Calculated properties

Within r2SCAN + spin-orbit coupling, Na8GeSi6O18 in R-3m is found to have a magnitude of the valence-band spin splitting of 0.00 meV, a k-linear spin-splitting coefficient of the valence band of 0.00 eV Å, an energy separation of the spin-split conduction bands of 0.00 meV and a conduction band spin splitting parameter αc of 0.00 eV Å.
RbNa2Ag3Sb2 in R-3m was studied in r2SCAN + spin-orbit coupling, where its magnitude of the valence-band spin splitting equals 0.00 meV, its k-linear spin-splitting coefficient of the valence band equals 0.00 eV Å, its energy separation of the spin-split conduction bands equals 0.00 meV and its conduction band spin splitting parameter αc equals 0.00 eV Å.
C18H12N4O4 in P-1 was studied in r2SCAN + spin-orbit coupling, where its magnitude of the valence-band spin splitting equals 0.00 meV, its k-linear spin-splitting coefficient of the valence band equals 0.00 eV Å, its energy separation of the spin-split conduction bands equals 0.00 meV and its conduction band spin splitting parameter αc equals 0.00 eV Å.
Cs2RbAu3Bi2 in R-3m was studied in r2SCAN + spin-orbit coupling, where its magnitude of the valence-band spin splitting equals 0.00 meV, its k-linear spin-splitting coefficient of the valence band equals 0.00 eV Å, its energy separation of the spin-split conduction bands equals 0.00 meV and its conduction band spin splitting parameter αc equals 0.00 eV Å.
Within r2SCAN + spin-orbit coupling, orthorhombic NH4BF4 is found to have a magnitude of the valence-band spin splitting of 0.00 meV, a k-linear spin-splitting coefficient of the valence band of 0.00 eV Å, an energy separation of the spin-split conduction bands of 0.00 meV and a conduction band spin splitting parameter αc of 0.00 eV Å.
Rb5KBr6 in C2/m was studied in r2SCAN + spin-orbit coupling, where its magnitude of the valence-band spin splitting equals 0.00 meV, its k-linear spin-splitting coefficient of the valence band equals 0.00 eV Å, its energy separation of the spin-split conduction bands equals 0.00 meV and its conduction band spin splitting parameter αc equals 0.00 eV Å.
K3PbRh3O8 in R-3m was studied in r2SCAN + spin-orbit coupling, where its magnitude of the valence-band spin splitting equals 0.00 meV, its k-linear spin-splitting coefficient of the valence band equals 0.00 eV Å, its energy separation of the spin-split conduction bands equals 0.00 meV and its conduction band spin splitting parameter αc equals 0.00 eV Å.
Within r2SCAN + spin-orbit coupling, Bi2ZnTiO6 in P4mm is found to have a magnitude of the valence-band spin splitting of 0.00 meV, an energy separation of the spin-split conduction bands of 20 meV and a conduction band spin splitting parameter αc of 0.39 eV Å.
Ag8SF6 in R-3 was studied in r2SCAN + spin-orbit coupling, where its magnitude of the valence-band spin splitting equals 0.00 meV, its k-linear spin-splitting coefficient of the valence band equals 0.00 eV Å, its energy separation of the spin-split conduction bands equals 0.00 meV and its conduction band spin splitting parameter αc equals 0.00 eV Å.
Cs2HgGeTe4 in I-42m was studied in r2SCAN + spin-orbit coupling, where its magnitude of the valence-band spin splitting equals 0.00 meV, its energy separation of the spin-split conduction bands equals 0.00 meV and its conduction band spin splitting parameter αc equals 0.15 eV Å.
Li4BaB2N4 in P-1 was studied in r2SCAN + spin-orbit coupling, where its magnitude of the valence-band spin splitting equals 0.00 meV, its k-linear spin-splitting coefficient of the valence band equals 0.00 eV Å, its energy separation of the spin-split conduction bands equals 0.00 meV and its conduction band spin splitting parameter αc equals 0.00 eV Å.
RbLaGe2Cl8 in P-1 was studied in r2SCAN + spin-orbit coupling, where its magnitude of the valence-band spin splitting equals 0.00 meV, its k-linear spin-splitting coefficient of the valence band equals 0.00 eV Å, its energy separation of the spin-split conduction bands equals 0.00 meV and its conduction band spin splitting parameter αc equals 0.00 eV Å.
Within r2SCAN + spin-orbit coupling, C12H12N2O5 in P-1 is found to have a magnitude of the valence-band spin splitting of 0.00 meV, a k-linear spin-splitting coefficient of the valence band of 0.00 eV Å, an energy separation of the spin-split conduction bands of 0.00 meV and a conduction band spin splitting parameter αc of 0.00 eV Å.
Sr2SnO2Se2 in C2/m was studied in r2SCAN + spin-orbit coupling, where its magnitude of the valence-band spin splitting equals 0.00 meV, its k-linear spin-splitting coefficient of the valence band equals 0.00 eV Å, its energy separation of the spin-split conduction bands equals 0.00 meV and its conduction band spin splitting parameter αc equals 0.00 eV Å.
Rb3Y(AsO4)2 in P-3m1 was studied in r2SCAN + spin-orbit coupling, where its magnitude of the valence-band spin splitting equals 0.00 meV, its k-linear spin-splitting coefficient of the valence band equals 0.00 eV Å, its energy separation of the spin-split conduction bands equals 0.00 meV and its conduction band spin splitting parameter αc equals 0.00 eV Å.
TlH2F3 in C2/c was studied in r2SCAN + spin-orbit coupling, where its magnitude of the valence-band spin splitting equals 0.00 meV, its k-linear spin-splitting coefficient of the valence band equals 0.00 eV Å, its energy separation of the spin-split conduction bands equals 0.00 meV and its conduction band spin splitting parameter αc equals 0.00 eV Å.